Computed values

Task: estimate the r2SCAN meta-GGA result for Y2ScCu3Ga4 [P-4m2, #115].
Answer: optical absorption per unit volume of a small spherical particle in water between 400 and 700 nm 21 μm²/μm³ and optical absorption per unit volume of a small spherical particle in water between 700 and 1350 nm 5.1 μm²/μm³

Task: estimate the r2SCAN+rVV10 result for C14H10ClNO3S [P-1, #2].
Answer: occupation n_2p per C atom 2.7, occupied C 2p band centre relative to the VBM -4.88 eV, occupation n_1s per H atom 0.7, occupied H 1s band centre relative to the VBM -5.72 eV, occupation n_2p per O atom 4.7 and occupied O 2p band centre relative to the VBM -3.85 eV

Q: What does r2SCAN meta-GGA give for NaCa12Sn4SbTe18 [Cm]?
A: The G-modulus is 24 GPa and the Young's modulus (Y) is 58 GPa.

Task: estimate the r2SCAN+U result for MnPt3O6 [Cmmm] (at 300 K).
Answer: frequency below which phonons contribute 50% of κL in 100 nm grains 108 cm-1 and frequency below which phonons contribute 90% of κL in 100 nm grains 239 cm-1

Task: estimate the r2SCAN+rVV10 result for Cu2Pt(NH3)2(CN)6 [P-3m1, #164].
Answer: average Bader volume of Cu 13.6 Å³, average Bader volume of Pt 14.3 Å³, average Bader volume of C 11.4 Å³, average Bader volume of N 19.5 Å³ and average Bader volume of H 4.8 Å³

Q: What does r2SCAN+rVV10 give for MoP (0001) (P-6m2) on top of MoS2 (0001) (R3m) (remark: this method failed a lab check: work of separation)?
A: The work of separation per unit area is 2.53 J/m^2.

Task: estimate the r2SCAN meta-GGA result for BaY2MgO5 [Immm, #71] (temp. 300 K).
Answer: lattice thermal conductivity (κl) along [100] 4.7 W m⁻¹ K⁻¹, LTC along the b-axis 3.9 W m⁻¹ K⁻¹ and c-axis lattice thermal conductivity 3.1 W m⁻¹ K⁻¹

Task: estimate the r2SCAN meta-GGA result for IrIn5 [Pmma].
Answer: cell volume per atom 23 A^3/atom

Q: What does r2SCAN meta-GGA give for Sc3BO6 [Cmc21, #36] (temp. 600 K)?
A: The lattice thermal conductivity (κl) along [100] is 3.4 W m⁻¹ K⁻¹, the LTC along the b-axis is 2.4 W m⁻¹ K⁻¹ and the c-axis lattice thermal conductivity is 4.4 W m⁻¹ K⁻¹.

Task: estimate the r2SCAN+rVV10 result for C28H36O2S4Si2 [P-1, #2].
Answer: principal component of the electric field gradient at the silicon site 2.51 ×10²¹ V/m², quadrupole asymmetry parameter for silicon 0.29, principal component of the electric field gradient at the oxygen site -14.7 ×10²¹ V/m², quadrupole asymmetry parameter for oxygen 0.08, O NQCC (absolute value) 9.07 MHz and maximum oxygen nuclear quadrupole resonance (NQR) frequency 2.72 MHz

In the lab, unstrained BAs (zincblende, F-43m) shows a band gap of 1.82 eV.
Q: What does DD-r2SCANH give for wurtzite BAs [P63mc] (+1% biaxial strain in the (10-10) plane, other dimensions held)?
A: The theoretical Eg is 1.7 eV.

Q: What does HSE06 hybrid DFT give for the Sr_{Zr}–Ge_{Zr} center in monoclinic zirconia [P21/c, #14] (remark: the host may rearrange around Ge_Zr–Sr_Zr(0); the host may rearrange around Sr_Zr(0))?
A: The complex binding energy (Ge_{Zr}⁰ + Sr_{Zr}⁰ → (Ge_{Zr}–Sr_{Zr})⁰, positive means attraction) is 1.21 eV.

Task: estimate the r2SCAN meta-GGA result for PbReO4Cl [Pmn21, #31].
Answer: E_form -1.7 eV atom⁻¹

Q: What does r2SCAN meta-GGA give for SrPd5Te2 [Immm, #71]?
A: The interband part of Im ε(ω) at a photon energy of 3 eV is 7.4 and the interband part of Im ε(ω) at a photon energy of 5 eV is 5.7.

Task: estimate the r2SCAN meta-GGA result for Ba3In2Si2 [Immm, #71].
Answer: elastic modulus c44 19.9 GPa, elastic modulus c55 14.2 GPa and elastic modulus c66 28.5 GPa

Task: estimate the HSE06 hybrid DFT result for Tl2BaNbBr8 [P2/m, #10].
Answer: maximum magnitude of the atomic-sphere moment μ(Nb) 0.70 μ_B

Q: What does r2SCAN meta-GGA give for Pb2HgSn3Se6 [C2/m, #12] (uniaxial strain ε = -2% along [010])?
A: The min. optical phonon freq. at Γ (imag. as negative) is -45.61 cm-1.

Q: What does r2SCAN+rVV10 give for Ge2S3Se [Pm, #6] (under biaxial strain of +2% in the (100) plane, other dimensions fixed)?
A: The min. optical phonon freq. at Γ (imag. as negative) is 99.01 cm-1.

Task: estimate the HSE06 hybrid DFT result for In3Al4P4As3 [R3m, #160] (under 6 GPa).
Answer: a 3.954 Å, cell parameter along the c axis 68.41 Å, ρ 4.309 g/cm³, mean NN distance 2.401 Å, shortest P–X distance (X in the first shell) 2.327 Å and first-shell P bond distance (max.) 2.495 Å

Task: estimate the r2SCAN+rVV10 result for CdGeAs2 (100) (I-42d) on top of MgGeAs2 (100) (I-42d), coincidence cell 2.
Answer: work of separation per unit interface area 2.40 J/m^2 and shortest interfacial contact distance 2.43 Å

Q: What does r2SCAN+rVV10 with HSE06 band edges give for Pt(001) on CaZrO3(001) (orthorhombic perovskite structure)?
A: The electron injection barrier is 2.62 eV.

Task: estimate the HSE06 with spin-orbit coupling where it matters, over all directions result for magnesium aluminate spinel.
Answer: conduction-band effective mass 0.39 m_e

Q: What does r2SCAN meta-GGA give for TiFePt6 [P4/mmm, #123]?
A: The elastic modulus c11 is 359 GPa, the elastic modulus c12 is 202 GPa, the elastic modulus c13 is 202 GPa, the elastic modulus c33 is 357 GPa, the elastic modulus c44 is 129 GPa and the elastic modulus c66 is 131 GPa.

When Si (Fd-3m) is measured, a = 5.43 Å (face-centred cubic).
Task: estimate the MS2 result for diamond cubic silicon [Fd-3m, #227].
Answer: a 5.434 Å

Task: estimate the DFT (PBEsol) result for TiSiC2 [R3m, #160] (-1% equibiaxial strain in (0001)).
Answer: min. optical phonon freq. at Γ (imag. as negative) 47.74 cm-1

Q: What does GW (G₀W₀@r2SCAN) give for MgNiO3 [R-3]?
A: The theoretical min. direct gap is 2.63 eV, the QP renormalization factor Z_VBM is 0.67 and the quasiparticle weight at the conduction band minimum is 0.67.

Task: estimate the r2SCAN+rVV10 result for glassy (Ga2O3)0.394(ZnO)0.425(In2O3)0.181 (remark: a learned potential made the glass).
Answer: Born effective charge averaged over Ga atoms 2.91 e, Born effective charge averaged over In atoms 3.24 e, Born effective charge averaged over O atoms -2.04 e and Born effective charge averaged over Zn atoms 2.14 e

Task: estimate the r2SCAN + SOC result for LaBiO4 [I41/a].
Answer: undoped thermopower at 900 K with ∇T along a -838 uV/K and Seebeck coefficient along c at zero doping and T = 900 K -739 uV/K

Task: estimate the r2SCAN meta-GGA result for Yb2O2(SO4) [C2/c, #15].
Answer: average Yb Bader charge 2.20 e, average S Bader charge 4.11 e and average O Bader charge -1.42 e

Q: What does DFT-LDA give for Ir2Co7Ni [P3m1, #156] (under 20 GPa)?
A: The density of states within about 0.2 eV of the Fermi energy is 1.125 states/eV per atom, the spin polarization near the Fermi level is -4.29 % and the largest atomic spin magnetic moment is 1.534 μ_B.

Q: What does r2SCAN meta-GGA give for ZrTaAg [P4/nmm]?
A: The G-modulus is 51.8 GPa, the Young's modulus (Y) is 138 GPa, the ν is 0.33, the ρ is 11 g/cm³, the bulk modulus is 136 GPa and the universal anisotropy factor AU is 0.46.

Task: estimate the r2SCAN+rVV10 result for glassy (ZrO2)0.742(Al2O3)0.124(TiO2)0.135 (remark: a learned potential made the glass; this method failed its lab check; its conductivities tend to be low).
Answer: Allen–Feldman thermal conductivity κAF at 300 K 1.06 W m⁻¹ K⁻¹ and thermal diffusivity α at 300 K 0.419 mm²/s